Calculated properties

DFT (r2SCAN) run on Ag1 In1 Mg2 S4(001) surface in I-42m, a half-occupied layer of AgIn termination above 2 S, from the bulk band edges finished: surface ionization energy = 7.04 eV
r2SCAN+SOC run on BaV6S8 in R-3 finished: orbital moments (spins along c, V) = -0.023 μB, orbital moments (spins along a, V) = -0.022 μB